RbAlTiO4 in Pna21 was studied in r2SCAN meta-GGA, where its hole mass (along a) equals 3.0 m_e, its hole mass (along b) equals 19 m_e and its hole mass (along c) equals 45 m_e.
Bi3PSe3 in P21/m was studied in r2SCAN+rVV10, where its hole mass (along b) equals 0.22 m_e, its hole mass (at 3° from a) equals 0.39 m_e and its hole mass (at 3° from the normal to the ab plane) equals 0.74 m_e.
Within r2SCAN+rVV10, ordered AlSb0.5P0.5 in P-4m2 is found to have a hole mass (in the ab plane) of 0.30 m_e and a hole mass (along c) of 0.55 m_e.
C13H9F2NO in P-1 was studied in r2SCAN+rVV10, where its hole mass (at 17° from [111]) equals 4.6 m_e, its hole mass (at 30° from [10−1]) equals 7.2 m_e and its hole mass (at 12° from b) equals 30 m_e.